| compound | symmetry | case | theory | result |
|---|---|---|---|---|
| InSc₃Zr₃ | P6₃/m | - | DFT-r2SCAN | average volume per atom 23.5 Å³ per atom |
| O₂SrZn | Pnma | N_O, 4c (0.26, 0.25, 0.46) | r²SCAN with HSE06 band edges | charge-state transition level (+1/0) referenced to the VBM 0.87 eV; charge-state transition level (+1/0) under the CBM 2.98 eV; charge-state transition level (0/−1) referenced to the VBM 2.12 eV; charge-state transition level (0/−1) under the CBM 1.73 eV |